Computed values

[r2SCAN+SOC] CuPO3 in R-3, no. 148, holes (remark: The holes are so heavy that they may hop rather than move in bands, which the calculation assumes): Seebeck coefficient at 900 K and a carrier concentration of 1e+18 cm⁻³ = 891 μV K⁻¹, Seebeck coefficient at 900 K and a carrier concentration of 1e+19 cm⁻³ = 692 μV K⁻¹, Seebeck coefficient at 900 K and a carrier concentration of 1e+20 cm⁻³ = 494 μV K⁻¹, Seebeck coefficient at 900 K and a carrier concentration of 1e+21 cm⁻³ = 294 μV K⁻¹
[r2SCAN+rVV10] C12H17ClN4O in P-1: V_zz(O) = -16.7 ×10²¹ V/m², η_Q(O) = 0.07, abs(C_Q) for O = 10.3 MHz, maximum oxygen nuclear quadrupole resonance (NQR) frequency = 3.10 MHz, V_zz(Cl) = 34.6 ×10²¹ V/m², η_Q(Cl) = 0.18
[r2SCAN shifted to the HSE06 gap] CsLi7(P2O7)2 in P-1: static refractive index n(0) = 1.55, optical permittivity ε_opt = 2.40, real refractive index (589 nm) = 1.56, Δn (long-wavelength limit) = 0.009, refractive-index anisotropy at 589 nm = 0.009, V_d = 82
[DFT-PBEsol] Mg2CaBa in P4/mmm, no. 123: lowest optical-branch frequency at the BZ center (negative for an imaginary mode) = 25.51 1/cm
[r2SCAN+rVV10] interface between Pt(001) and Y2SiO5(001) (remark: this method failed a lab check: a work of adhesion's change between two substrates): work of interfacial separation per unit area = 1.21 J/m², adhesion energy W_ad (capped at twice the metal's surface energy) = 1.21 J/m², Young's contact angle = 121 deg
[DFT-r2SCAN] Rb2Cr2O7 in P-1: enthalpy of formation = -2.0 eV/atom
[DFT-r2SCAN] Ru3MoTi4 in P4/mmm, no. 123: bare Drude plasma energy = 5.08 eV, unscreened plasma energy (minimum over polarisation directions) = 4.13 eV, lowest-energy plasmon = 10.93 eV, solar absorptance of an opaque sample = 41 %, visible light transmission (VLT) through a 10 nm film = 13 %, spectral extent of optical hyperbolicity = 0.00 eV
[DFT-r2SCAN] ZnGeO3 in Amm2, no. 38: K/μ = 2.59, speed of longitudinal sound waves = 5.95 km s⁻¹, sound velocity v_T (shear mode) = 3.01 km s⁻¹, average sound speed v_avg = 3.37 km s⁻¹, Debye temp. = 415 K, amorphous limit of the lattice thermal conductivity = 1.1 W/(m K)
[r2SCAN+U] V3CrO8 in Cm, no. 8: B_0 = 173 GPa
[r2SCAN+rVV10 with HSE06 band edges] VO5P in P4/n, no. 85, H(i) defect, in the growth that favours it most (remark: further charges may be stable): E_f(q = +1, E_F = E_VBM) = -1.87 eV, E_f(q = 0, E_F = E_VBM) = 0.26 eV
[r2SCAN with HSE06 band edges] Ag3NSeO3 in R3c, N vacancy (remark: Its formation energy is below zero at every Fermi level, so either the crystal takes up this defect in bulk, or a competing phase that would limit it isn't listed): unpaired electron number in the q = +1 state = 0.00, unpaired electron number in the q = 0 state = 1, unpaired electron number in the q = -1 state = 0.00
[r2SCAN+rVV10 shifted to the HSE06 gap] C14H14Br2N6O in P-1: real part of the refractive index at 589 nm with the electric field 17° off the a axis = 1.54, refractive index at 589 nm in a direction 43° from the b axis = 1.93, n at 589 nm along the indicatrix axis 25° from the crystallographic c axis = 2.08
[DFT (LDA)] Bi2Sc3Se in Immm, no. 71: average volume per atom = 23 Å³/atom
[DFT-r2SCAN] Na2Y3(TeO3)4Cl3 in C2/c: energy above the convex hull = 0.0 meV/atom, atomisation energy per atom = 4.80 eV/atom, calculated density = 4.71 g/cm3, SOC-corrected formation energy = -2.224 eV/atom
[DFT-r2SCAN] stannite-type FeCu2GeS4, neutral Vac(Ge) defect, Ge-rich: defect formation energy (no ionic relaxation) = 3.04 eV
[DFT-r2SCAN] Au2Pd6Re in C2/m, no. 12: average volume per atom = 15 Å³/atom
[r2SCAN+rVV10] GaPSe4 in C2221, no. 20: minimum phosphorus–selenium bond distance d_min = 2.20 Å, minimum gallium–selenium bond distance d_min = 2.40 Å
[TM] In2PSb, (110) film, about 9 Å thick: CBM depth below vacuum = 3.9 eV
[r2SCAN+U] AgMnVO4 in Pnma: hole eff. mass (b direction) = 2.2 mₑ
[DFT-r2SCAN] Nb3PSe3 in P63/m: N(E_F) = 0.43 per eV per atom
[DFT-r2SCAN] Sr3IO7 in Cm: AFM ordering temperature (T_N) = 1.4 K, T_ord (mean field) = 3.6 K, Curie-Weiss temperature θ_CW = -2.5 K, magnon bandwidth = 2.1 meV, highest magnon speed = 1.8 km s⁻¹, minimum magnon velocity v_min = 0.29 km s⁻¹
[DFT-HSE06] Bi2CaO4 in C2/m, no. 12, Mn(Ca) defect: E(2+/1+) - E_VBM = 1.27 eV, E_CBM - E(2+/1+) = 1.65 eV, E(1+/0) - E_VBM = 1.60 eV, E_CBM - E(1+/0) = 1.32 eV
[DFT-r2SCAN] Hf2N2O in I4/mmm (remark: doubtful: two programs disagree under PBEsol): average volume per atom = 17 Å³/atom
[HSE06+SOC] V2O5 in C2/m, no. 12, holes: Seebeck coefficient at 900 K and a carrier concentration of 1e+19 cm⁻³ = 643 μV K⁻¹, Seebeck coefficient at 900 K and a carrier concentration of 1e+21 cm⁻³ = 246 μV K⁻¹
[r2SCAN+rVV10] C16H21ClNRu in P-1: energy above the convex hull = 134 meV/atom, atomisation energy per atom = 4.74 eV/atom, calculated density = 1.68 g/cm3
[r2SCAN+rVV10] Ag3AsSe4 in Pmn21, no. 31: V_zz(As) = 0.45 ×10²¹ V/m², η_Q(As) = 0.80, abs(C_Q) for As = 3.36 MHz, maximum arsenic nuclear quadrupole resonance (NQR) frequency = 1.85 MHz
[DFT-r2SCAN] In3Ag2RuMg3 in P-62m, no. 189: bare plasma frequency ω_pl = 4.40 eV, Fermi-surface rms average of v_F = 5.70 ×10⁵ m/s, bulk resistivity × electron mean free path = 16.0 ×10⁻¹⁶ Ω m², minimum plasma frequency = 3.65 eV, largest intraband plasma frequency = 4.73 eV, figure of merit ρλ along the optimal transport axis = 14.0 ×10⁻¹⁶ Ω m²
[DFT-r2SCAN] GaInN2 in Pmc21, no. 26, at 300 K: size of cubic forces relative to harmonic forces in per cent for classical thermal motion = 15, four-phonon scattering as a percentage of all scattering of heat-carrying phonons = 5, Wigner coherence term as a percentage of total κ_L = 0.00
[DFT-r2SCAN] MgCaOS (100) surface in Pca21, no. 29, top layer Mg, then O, from the bulk band edges: surface ionisation energy = 5.2 eV
[r2SCAN+rVV10] I4/mmm Nd2O2Te(102) with an I4/mmm NbPd3(001) overlayer (remark: this method failed a lab check: work of separation): interface separation energy = 1.89 J/m²
[DFT-r2SCAN] Mg2Ni2Sn in P4/mbm: calculated density = 5.72 g/cm3, decomposition energy ΔE_d (compound minus competing phases) = 94 meV/atom, atomisation energy per atom = 3.32 eV/atom, electronic DOS g(E_F) = 0.53 per eV per atom
[r2SCAN+U] RhGaCuO4 in Imma, no. 74: AFM ordering temperature (T_N) = 48 K, T_ord (mean field) = 66 K, Curie-Weiss temperature θ_CW = -3.5 K, magnon bandwidth = 47 meV, highest magnon speed = 15 km s⁻¹, minimum magnon velocity v_min = 7.7 km s⁻¹